Calculated properties

orthorhombic Sc-Ni-Cu-Ga compound Sc2NiCuGa4 (space group Amm2) by r2SCAN → imaginary part of the interband dielectric function at 3 eV 16, imaginary part of the interband dielectric function at 5 eV 9.6
triclinic La2ZnCrO6 (lanthanum zinc chromium oxide) (space group P-1) by r2SCAN+U → θCW -0.50 K
tetragonal Mg-Ga-Sn compound Mg2Ga9Sn (space group P4/mmm) by r2SCAN → unscreened Drude ħω_p 8.39 eV, lowest bare plasma energy over all polarisations 7.88 eV, lowest plasmon energy 13.59 eV, −Re(ε)/Im(ε) at a wavelength of 633 nm 2.4, solar absorptivity of the opaque material 10 %, daylight transmission at 10 nm thickness 9 %
amorphous Sb55Ge13Te32 by r2SCAN with HSE06's shift (remark: a learned potential made the glass) → refractive index at a wavelength of 1550 nm 5.677
V3Cr2Au (space group P4/mmm) by r2SCAN → V 3d PDOS per atom integrated over occupied states 3.9, EF-referenced center of mass of the occupied V 3d partial DOS -1.70 eV, Cr 3d PDOS per atom integrated over occupied states 5.2, EF-referenced center of mass of the occupied Cr 3d partial DOS -1.82 eV, Au 5d PDOS per atom integrated over occupied states 9.6, EF-referenced center of mass of the occupied Au 5d partial DOS -5.54 eV
BaMgAuAl2 (space group Imm2) by r2SCAN → Mg NQCC (absolute value) 0.773 MHz, highest Mg NQR frequency 0.206 MHz
tetragonal Sr2CuAu3Ge4 (strontium copper gold germanide) (space group P-4m2) by r2SCAN → absorption cross section per unit volume of a small sphere in water from 400 to 700 nm 24 μm²/μm³, absorption cross section per unit volume of a small sphere in water from 700 to 1350 nm 5.9 μm²/μm³
V3Al (space group P4/mmm), -0.8% biaxial strain in the (100) plane by HSE06 → density of states N(E) averaged over approximately EF ± 0.2 eV 0.557 states/eV per atom, mean Fermi speed 3.266 10⁵ m/s, elastic strain energy 1.789 meV atom⁻¹, half-trace of the in-plane stress tensor (compression negative) -2.597 GPa
C16H15NOS (space group Cc) by r2SCAN+rVV10 → E above hull 166 meV atom⁻¹, cohesive energy (E_coh) 5.05 eV atom⁻¹, calculated density 1.43 g cm⁻³
trigonal RbLiCdO2 (rubidium lithium cadmium oxide) (space group P3m1) by r2SCAN → theoretical min. direct gap 1.756 eV
Ca3InP3 (space group Pnma), interstitial P by r2SCAN with HSE06 band edges (remark: further charges may be stable) → (1−/0) CTL above the VBM 1.35 eV, (1−/0) CTL below the CBM 0.32 eV
trigonal Na2PbCd3O6 (sodium lead cadmium oxide) (space group P3_112), temperature: 300 by Boltzmann equation in PET-MAD, on a structure that the potential relaxed and DFT didn't → directionally averaged lattice contribution to the thermal conductivity at room temperature (MLFF + BTE) 2.34 W/(m·K), MLIP-BTE lattice thermal conductivity κL in the best-conducting direction at room temperature 2.67 W/(m·K), LTC in the most thermally resistive direction at room temperature from the phonon Boltzmann equation with MLIP force constants 1.66 W/(m·K), highest-to-lowest directional ratio of lattice thermal conductivity κl at room temperature obtained by solving the BTE with a machine learning potential (MLP) 1.61, directionally averaged lattice thermal conductivity κL of the isotopically pure crystal at room temperature from the phonon BTE with an ML potential 2.35 W/(m·K), average phonon linewidth as a percentage of frequency at room temperature from a BTE calculation with a machine learning potential (MLP) 4.07 %
SrCu2Ga (space group R-3m) by r2SCAN → average Bader charge of Sr 1.35 e, average Bader charge of Cu -0.51 e, average Bader charge of Ga -0.33 e
rhombohedral C4Cl3CoO4Si (space group R3) by r2SCAN+rVV10 → conduction-band effective mass 6.61 m_0
trigonal ordered Mg0.5Zn0.5O (space group P3m1), at 600 K by r2SCAN → median mean free path of heat-carrying phonons 4.2 nm, median speed of heat-carrying phonons 3.3 km/s, τ_median of heat-conducting phonons 1.2 ps
hexagonal NaClF2 (space group P6_3/mmc) by HSE06 → theoretical energy gap 4.20 eV
Y4MgS7 (space group Cm) by r2SCAN → position of the strongest infrared absorption band 211 cm-1, band strength A of the most intense IR absorption 1276 km/mol, total IR intensity 7072 km/mol, highest LO frequency of the IR-active modes 363 cm-1
orthorhombic Cr-Ni-Rh compound Cr2NiRh6 (space group Fmmm) by r2SCAN → Ni NQCC (absolute value) 10.4 MHz, highest Ni NQR frequency 5.19 MHz
monoclinic Mo-Cr-Rh compound MoCr5Rh6 (space group P2/m) by r2SCAN → Mo 4d PDOS per atom integrated over occupied states 5.1, EF-referenced center of mass of the occupied Mo 4d partial DOS -2.97 eV, Cr 3d PDOS per atom integrated over occupied states 4.9, EF-referenced center of mass of the occupied Cr 3d partial DOS -1.96 eV, Rh 4d PDOS per atom integrated over occupied states 8.3, EF-referenced center of mass of the occupied Rh 4d partial DOS -2.93 eV
Bi3Te2Se2 (space group C2/m) by r2SCAN+rVV10 → shear elastic modulus 9.7 GPa, Young's modulus E 26.5 GPa, negative ratio of transverse to axial strain 0.37, calculated density 7.51 g cm⁻³, bulk modulus (K) 32.3 GPa, universal anisotropy index A^U 1.4
CdSn3O4 (space group I4mm), at 8 GPa by PBE0 → theoretical min. direct gap 2.296 eV
tetragonal Pb3Ge7 (lead germanide) (space group I-4m2) by PET-OMat-S (machine-learned potential) → volume per atom 28.9 Å3/atom
rhombohedral K2Ge(IO3)6 (space group R-3), at 600 K by r2SCAN → percentage ratio of third-order to harmonic forces under classical thermal sampling 22, percent 4-phonon contribution to τ⁻¹ of heat-carrying phonons 13, coherence contribution to lattice thermal conductivity in percent 47
hexagonal CsMo3Se3 (cesium molybdenum selenide) (space group P6_3/m) by r2SCAN+rVV10 → daylight transmission at 10 nm thickness 41 %, spectral width of the hyperbolic regime 0.43 eV, average imaginary part of the interband relative permittivity (800–2500 nm) 0.39